First-principles data

GeSbTe3 in R-3, sheet, 2 layers / HSE06+D3 / cleavage energy E_cl 0.2 J/m^2
NiMnSTe in R3m, #160, 2D sheet, 2 layers / r2SCAN+rVV10 (remark: doubtful) / cleavage energy E_cl 0.4 J/m^2
ScGe2Sb3Te8 in Cm, #8, 2D sheet, 2 layers / r2SCAN+rVV10 / cleavage energy E_cl 0.3 J/m^2
1T-TaTe2 in P-3m1, sheet, 1 layer / r2SCAN+D3(BJ) / cleavage energy E_cl 0.4 J/m^2
Ta2WS5Se in Cm, sheet, 1 layer / r2SCAN+D3(BJ) / cleavage energy E_cl 0.5 J/m^2
HfS2Br2 in C2/m, #12, 2D sheet, 2 layers / rev-vdW-DF2 / cleavage energy E_cl 0.2 J/m^2
ErSeI in Pmmn, #59, 2D sheet, 1 layer / rVV10 (remark: not the ground state; doubtful: the cells may be in different spin or electronic states, so their differences needn't come from the stated change) / cleavage energy E_cl 0.1 J/m^2
ZrS2Br2 in P-1, #2, 2D sheet, 2 layers / rVV10 / cleavage energy E_cl 0.3 J/m^2
CdPSe2S in C2/m, sheet, 1 layer / HSE06+D3 / cleavage energy E_cl 0.2 J/m^2
MgI2 in R-3m, sheet, 3 layers / rVV10 / cleavage energy E_cl 0.3 J/m^2
SnZnTe2 in P63mc, sheet, 3 layers / PET-OMAD-S+D3(BJ) (machine-learned potential) / cleavage energy E_cl 0.6 J/m^2
Hf5SSe8Te in Cm, #8, 2D sheet, 2 layers / HSE06+D3 / cleavage energy E_cl 0.2 J/m^2
LuHCl in R-3m, #166, 2D sheet, 2 layers / vdW-DF-cx / cleavage energy E_cl 0.3 J/m^2